Calculated properties

We ran r2SCAN with HSE06 band edges on a silicon-for-gallium substitution in zinc-blende GaP and found that its zero-phonon transition energy for hole capture by the q = 0 defect is 2.01 eV, its reorganisation energy λ for hole capture by a centre of charge 0 is 0.17 eV, its mean phonon energy of the q → q + 1 hole-capture transition with q = 0 is 37 meV, its HR factor S, lower limit (h⁺ capture, charge state 0) is 4.5, its classical nonradiative hole-trapping barrier (defect charge 0 before capture) is 5.03 eV and its peak photon energy emitted if hole capture by the 0 charge state is radiative is 1.84 eV.
We ran r2SCAN+rVV10 with HSE06 band edges on Al on Sn's site in Cs2CdSn3Se8 (P212121) (site 4a at 0.23 0.43 0.98) (remark: further charges may be stable) and found that its no-phonon line energy for electron trapping by the defect in charge state 0 is 1.27 eV, its reorganisation energy λ for electron capture by a centre of charge 0 is 0.61 eV, its mean phonon energy of the q → q − 1 electron-capture transition with q = 0 is 20 meV, its HR factor S, lower limit (e⁻ capture, charge state 0) is 30.2, its classical barrier height E_b for radiationless electron capture at defect charge 0 is 0.18 eV and its vertical emission energy for radiative electron capture by the 0 state is 0.66 eV.
We ran r2SCAN with HSE06 band edges on B on Al's site in PKU-5 (Al4B6O15) (site 3a at 0 0 0) and found that its zero-phonon transition energy for hole capture by the q = -1 defect is 5.92 eV, its reorganisation energy λ for hole capture by a centre of charge -1 is 2.03 eV, its mean phonon energy of the q → q + 1 hole-capture transition with q = -1 is 100 meV, its classical nonradiative hole-trapping barrier (defect charge -1 before capture) is 1.87 eV, its peak photon energy emitted if hole capture by the -1 charge state is radiative is 3.89 eV and its full width at half maximum of the emission band at 300 K for hole capture at charge -1 is 1.08 eV.
When Cl on O's site in Y2WO6 (P212121) (site 4a at 0.18 0.64 0.82) is calculated with r2SCAN with HSE06 band edges (remark: further charges may be stable), the zero-phonon transition energy for hole capture by the q = 0 defect is 3.94 eV, the reorganisation energy λ for hole capture by a centre of charge 0 is 0.99 eV, the mean phonon energy of the q → q + 1 hole-capture transition with q = 0 is 75 meV, the HR factor S, lower limit (h⁺ capture, charge state 0) is 13.2, the classical nonradiative hole-trapping barrier (defect charge 0 before capture) is 2.18 eV and the peak photon energy emitted if hole capture by the 0 charge state is radiative is 2.94 eV.
We ran r2SCAN+rVV10 with HSE06 band edges on a hafnium self-interstitial in Tl2HfSe3 (P21/m) (remark: further charges may be stable) and found that its no-phonon line energy for electron trapping by the defect in charge state +3 is 0.65 eV, its reorganisation energy λ for electron capture by a centre of charge +3 is 0.18 eV, its mean phonon energy of the q → q − 1 electron-capture transition with q = +3 is 16 meV, its HR factor S, lower limit (e⁻ capture, charge state +3) is 11.4, its classical barrier height E_b for radiationless electron capture at defect charge +3 is 0.31 eV and its vertical emission energy for radiative electron capture by the +3 state is 0.47 eV.
We ran r2SCAN with HSE06 band edges on Nb on Zr's site in ZrGeO4 (I41/a) and found that its zero-phonon transition energy for hole capture by the q = 0 defect is 3.60 eV, its reorganisation energy λ for hole capture by a centre of charge 0 is 0.84 eV, its mean phonon energy of the q → q + 1 hole-capture transition with q = 0 is 73 meV, its HR factor S, lower limit (h⁺ capture, charge state 0) is 11.4, its classical nonradiative hole-trapping barrier (defect charge 0 before capture) is 2.28 eV and its peak photon energy emitted if hole capture by the 0 charge state is radiative is 2.76 eV.
We ran r2SCAN with HSE06 band edges on an oxygen self-interstitial in Li4UO5 (I4/m) and found that its zero-phonon transition energy for hole capture by the q = -2 defect is 2.84 eV, its reorganisation energy λ for hole capture by a centre of charge -2 is 1.55 eV, its mean phonon energy of the q → q + 1 hole-capture transition with q = -2 is 43 meV, its HR factor S, lower limit (h⁺ capture, charge state -2) is 36.3, its classical nonradiative hole-trapping barrier (defect charge -2 before capture) is 0.27 eV and its peak photon energy emitted if hole capture by the -2 charge state is radiative is 1.30 eV.
We ran r2SCAN+rVV10 with HSE06 band edges on bromine on a lattice site in trigonal Te and found that its zero-phonon transition energy for hole capture by the q = 0 defect is 0.45 eV, its reorganisation energy λ for hole capture by a centre of charge 0 is 0.22 eV, its mean phonon energy of the q → q + 1 hole-capture transition with q = 0 is 9 meV, its HR factor S, lower limit (h⁺ capture, charge state 0) is 24.7 and its classical nonradiative hole-trapping barrier (defect charge 0 before capture) is 0.06 eV.
When an oxygen self-interstitial in KLi4NbO5 (P-1) is calculated with r2SCAN with HSE06 band edges, the zero-phonon transition energy for hole capture by the q = -1 defect is 2.88 eV and the reorganisation energy λ for hole capture by a centre of charge -1 is 2.35 eV.
When a zinc vacancy in ZnBe3Se4 (P-43m) is calculated with r2SCAN with HSE06 band edges (remark: further charges may be stable), the no-phonon line energy for electron trapping by the defect in charge state -1 is 2.15 eV, the reorganisation energy λ for electron capture by a centre of charge -1 is 0.29 eV, the mean phonon energy of the q → q − 1 electron-capture transition with q = -1 is 53 meV, the HR factor S, lower limit (e⁻ capture, charge state -1) is 5.5, the classical barrier height E_b for radiationless electron capture at defect charge -1 is 2.94 eV and the vertical emission energy for radiative electron capture by the -1 state is 1.86 eV.
We ran r2SCAN+rVV10 with HSE06 band edges on a zirconium-for-erbium substitution in Er2MgSe4 spinel (remark: further charges may be stable) and found that its zero-phonon transition energy for hole capture by the q = 0 defect is 1.67 eV, its reorganisation energy λ for hole capture by a centre of charge 0 is 0.31 eV, its mean phonon energy of the q → q + 1 hole-capture transition with q = 0 is 26 meV, its HR factor S, lower limit (h⁺ capture, charge state 0) is 11.9, its classical nonradiative hole-trapping barrier (defect charge 0 before capture) is 1.48 eV and its peak photon energy emitted if hole capture by the 0 charge state is radiative is 1.36 eV.
When an yttrium-for-barium substitution in BaTiF6 (R-3m) is calculated with r2SCAN with HSE06 band edges (remark: further charges may be stable), the zero-phonon transition energy for hole capture by the q = 0 defect is 4.50 eV, the reorganisation energy λ for hole capture by a centre of charge 0 is 1.42 eV, the mean phonon energy of the q → q + 1 hole-capture transition with q = 0 is 53 meV, the classical nonradiative hole-trapping barrier (defect charge 0 before capture) is 1.68 eV, the peak photon energy emitted if hole capture by the 0 charge state is radiative is 3.09 eV and the full width at half maximum of the emission band at 300 K for hole capture at charge 0 is 0.73 eV.
We ran r2SCAN with HSE06 band edges on a nitrogen-for-oxygen substitution in Ca2B6O11 (P21/c) (4e Wyckoff site, (x, y, z) = (0.11, 0.64, 0.03)) and found that its no-phonon line energy for electron trapping by the defect in charge state 0 is 5.12 eV, its reorganisation energy λ for electron capture by a centre of charge 0 is 1.34 eV, its mean phonon energy of the q → q − 1 electron-capture transition with q = 0 is 111 meV, its HR factor S, lower limit (e⁻ capture, charge state 0) is 12.0, its classical barrier height E_b for radiationless electron capture at defect charge 0 is 2.68 eV and its vertical emission energy for radiative electron capture by the 0 state is 3.78 eV.
When a vanadium-for-calcium substitution in olivine-type Ca2SiS4 (4c site (0.23, 0.25, 0.48)) is calculated with r2SCAN with HSE06 band edges, the no-phonon line energy for electron trapping by the defect in charge state +1 is 2.92 eV, the reorganisation energy λ for electron capture by a centre of charge +1 is 0.44 eV, the mean phonon energy of the q → q − 1 electron-capture transition with q = +1 is 41 meV, the HR factor S, lower limit (e⁻ capture, charge state +1) is 10.5, the classical barrier height E_b for radiationless electron capture at defect charge +1 is 3.54 eV and the vertical emission energy for radiative electron capture by the +1 state is 2.48 eV.
We ran r2SCAN with HSE06 band edges on Si vacancy in FeSi2 (Cmce) (site 16g at 0.13 0.23 0.45) (remark: further charges may be stable) and found that its no-phonon line energy for electron trapping by the defect in charge state -1 is 0.91 eV, its reorganisation energy λ for electron capture by a centre of charge -1 is 0.11 eV, its vertical emission energy for radiative electron capture by the -1 state is 0.80 eV and its free-to-bound emission linewidth at 300 K (electron capture in charge state -1) is 0.18 eV.
When Cu on Ti's site in rhombohedral BaTiO3 (R3m) is calculated with hybrid DFT (HSE06) (remark: further charges may be stable), the zero-phonon transition energy for hole capture by the q = -3 defect is 3.02 eV, the reorganisation energy λ for hole capture by a centre of charge -3 is 0.83 eV, the mean phonon energy of the q → q + 1 hole-capture transition with q = -3 is 74 meV, the HR factor S, lower limit (h⁺ capture, charge state -3) is 11.2, the classical nonradiative hole-trapping barrier (defect charge -3 before capture) is 1.44 eV and the peak photon energy emitted if hole capture by the -3 charge state is radiative is 2.19 eV.
We ran r2SCAN+rVV10 with HSE06 band edges on a fluorine-for-sulfur substitution in Ga2TeS4 (I4/m) (remark: further charges may be stable) and found that its zero-phonon transition energy for hole capture by the q = 0 defect is 1.51 eV, its mean phonon energy of the q → q + 1 hole-capture transition with q = 0 is 22 meV and its classical nonradiative hole-trapping barrier (defect charge 0 before capture) is 0.08 eV.
We ran r2SCAN with HSE06 band edges on a mercury self-interstitial in HgRh2Se4 (Fd-3m) and found that its zero-phonon transition energy for hole capture by the q = 0 defect is 0.58 eV, its reorganisation energy λ for hole capture by a centre of charge 0 is 0.06 eV, its peak photon energy emitted if hole capture by the 0 charge state is radiative is 0.52 eV and its full width at half maximum of the emission band at 300 K for hole capture at charge 0 is 0.13 eV.
When a zirconium-for-scandium substitution in ScAlO3 perovskite (Pnma) is calculated with r2SCAN with HSE06 band edges (remark: further charges may be stable), the zero-phonon transition energy for hole capture by the q = 0 defect is 5.61 eV, the reorganisation energy λ for hole capture by a centre of charge 0 is 0.80 eV, the mean phonon energy of the q → q + 1 hole-capture transition with q = 0 is 78 meV, the HR factor S, lower limit (h⁺ capture, charge state 0) is 10.3, the classical nonradiative hole-trapping barrier (defect charge 0 before capture) is 7.20 eV and the peak photon energy emitted if hole capture by the 0 charge state is radiative is 4.81 eV.
We ran r2SCAN with HSE06 band edges on an oxygen self-interstitial in ordered Cd0.75Zn0.25O (Pmn21) and found that its zero-phonon transition energy for hole capture by the q = 0 defect is 0.78 eV, its reorganisation energy λ for hole capture by a centre of charge 0 is 0.33 eV, its classical nonradiative hole-trapping barrier (defect charge 0 before capture) is 0.15 eV and its peak photon energy emitted if hole capture by the 0 charge state is radiative is 0.45 eV.
When an aluminum-for-gallium substitution in alpha-Ga2O3 (R-3c) is calculated with r2SCAN with HSE06 band edges, the no-phonon line energy for electron trapping by the defect in charge state +1 is 3.87 eV, the reorganisation energy λ for electron capture by a centre of charge +1 is 1.35 eV, the mean phonon energy of the q → q − 1 electron-capture transition with q = +1 is 56 meV, the HR factor S, lower limit (e⁻ capture, charge state +1) is 24.1, the classical barrier height E_b for radiationless electron capture at defect charge +1 is 1.18 eV and the vertical emission energy for radiative electron capture by the +1 state is 2.53 eV.
When a fluorine self-interstitial in trirutile Li2GeF6 is calculated with r2SCAN with HSE06 band edges, the no-phonon line energy for electron trapping by the defect in charge state 0 is 5.44 eV, the reorganisation energy λ for electron capture by a centre of charge 0 is 3.01 eV, the mean phonon energy of the q → q − 1 electron-capture transition with q = 0 is 61 meV, the HR factor S, lower limit (e⁻ capture, charge state 0) is 49.3, the classical barrier height E_b for radiationless electron capture at defect charge 0 is 0.49 eV and the vertical emission energy for radiative electron capture by the 0 state is 2.43 eV.
We ran r2SCAN with HSE06 band edges on a strontium vacancy in SrMgNiH4 (P213) and found that its no-phonon line energy for electron trapping by the defect in charge state -1 is 1.65 eV, its reorganisation energy λ for electron capture by a centre of charge -1 is 0.48 eV, its mean phonon energy of the q → q − 1 electron-capture transition with q = -1 is 46 meV and its vertical emission energy for radiative electron capture by the -1 state is 1.16 eV.
When Se on Sb's site in orthorhombic Sb2Se3 (Pnma) (site 4c at 0.03 0.25 0.17) is calculated with r2SCAN+rVV10 with HSE06 band edges (remark: further charges may be stable), the no-phonon line energy for electron trapping by the defect in charge state +1 is 0.86 eV, the reorganisation energy λ for electron capture by a centre of charge +1 is 0.70 eV, the mean phonon energy of the q → q − 1 electron-capture transition with q = +1 is 11 meV, the HR factor S, lower limit (e⁻ capture, charge state +1) is 61.9 and the classical barrier height E_b for radiationless electron capture at defect charge +1 is 0.01 eV.
When an oxygen-for-phosphorus substitution in Ca3Al2P4 (C2/c) (at (0.16, 0.09, 0.94), Wyckoff 8f) is calculated with r2SCAN with HSE06 band edges (remark: further charges may be stable), the zero-phonon transition energy for hole capture by the q = -1 defect is 1.69 eV, the reorganisation energy λ for hole capture by a centre of charge -1 is 0.60 eV, the mean phonon energy of the q → q + 1 hole-capture transition with q = -1 is 38 meV, the HR factor S, lower limit (h⁺ capture, charge state -1) is 15.8, the classical nonradiative hole-trapping barrier (defect charge -1 before capture) is 0.50 eV and the peak photon energy emitted if hole capture by the -1 charge state is radiative is 1.09 eV.
When an aluminum-for-zinc substitution in ZnAu2F8 (P21/c) is calculated with r2SCAN with HSE06 band edges (remark: further charges may be stable), the zero-phonon transition energy for hole capture by the q = 0 defect is 2.68 eV, the reorganisation energy λ for hole capture by a centre of charge 0 is 0.32 eV, the mean phonon energy of the q → q + 1 hole-capture transition with q = 0 is 66 meV, the HR factor S, lower limit (h⁺ capture, charge state 0) is 4.9, the classical nonradiative hole-trapping barrier (defect charge 0 before capture) is 4.32 eV and the peak photon energy emitted if hole capture by the 0 charge state is radiative is 2.36 eV.
When Si on Al's site in Ag2AlBSe4 (I-4) is calculated with r2SCAN with HSE06 band edges, the zero-phonon transition energy for hole capture by the q = -1 defect is 1.48 eV, the reorganisation energy λ for hole capture by a centre of charge -1 is 0.56 eV, the peak photon energy emitted if hole capture by the -1 charge state is radiative is 0.92 eV and the full width at half maximum of the emission band at 300 K for hole capture at charge -1 is 0.41 eV.
When a barium-for-rubidium substitution in RbLaW2O8 (C2/m) is calculated with r2SCAN with HSE06 band edges (remark: further charges may be stable), the zero-phonon transition energy for hole capture by the q = 0 defect is 4.16 eV, the reorganisation energy λ for hole capture by a centre of charge 0 is 1.01 eV, the mean phonon energy of the q → q + 1 hole-capture transition with q = 0 is 76 meV, the HR factor S, lower limit (h⁺ capture, charge state 0) is 13.3, the classical nonradiative hole-trapping barrier (defect charge 0 before capture) is 2.45 eV and the peak photon energy emitted if hole capture by the 0 charge state is radiative is 3.15 eV.
When a molybdenum-for-tin substitution in cassiterite (SnO2) is calculated with r2SCAN with HSE06 band edges (remark: further charges may be stable), the zero-phonon transition energy for hole capture by the q = +1 defect is 1.43 eV, the reorganisation energy λ for hole capture by a centre of charge +1 is 0.77 eV, the mean phonon energy of the q → q + 1 hole-capture transition with q = +1 is 75 meV, the HR factor S, lower limit (h⁺ capture, charge state +1) is 10.3, the classical nonradiative hole-trapping barrier (defect charge +1 before capture) is 0.14 eV and the peak photon energy emitted if hole capture by the +1 charge state is radiative is 0.66 eV.
When interstitial Y in Y2TeSe2 (Immm) is calculated with r2SCAN+rVV10 with HSE06 band edges (remark: further charges may be stable), the zero-phonon transition energy for hole capture by the q = +2 defect is 1.51 eV, the reorganisation energy λ for hole capture by a centre of charge +2 is 0.25 eV, the mean phonon energy of the q → q + 1 hole-capture transition with q = +2 is 20 meV, the HR factor S, lower limit (h⁺ capture, charge state +2) is 12.6, the classical nonradiative hole-trapping barrier (defect charge +2 before capture) is 1.59 eV and the peak photon energy emitted if hole capture by the +2 charge state is radiative is 1.26 eV.
When an aluminum-for-indium substitution in InF3 (R-3c) is calculated with r2SCAN with HSE06 band edges, the no-phonon line energy for electron trapping by the defect in charge state +1 is 4.46 eV, the reorganisation energy λ for electron capture by a centre of charge +1 is 2.27 eV, the mean phonon energy of the q → q − 1 electron-capture transition with q = +1 is 40 meV, the HR factor S, lower limit (e⁻ capture, charge state +1) is 56.7, the classical barrier height E_b for radiationless electron capture at defect charge +1 is 0.52 eV and the vertical emission energy for radiative electron capture by the +1 state is 2.18 eV.
When a phosphorus-for-molybdenum substitution in 2H-MoS2 (P63/mmc) is calculated with r2SCAN+rVV10 with HSE06 band edges, the no-phonon line energy for electron trapping by the defect in charge state 0 is 1.00 eV, the reorganisation energy λ for electron capture by a centre of charge 0 is 0.01 eV, the vertical emission energy for radiative electron capture by the 0 state is 0.99 eV and the free-to-bound emission linewidth at 300 K (electron capture in charge state 0) is 0.06 eV.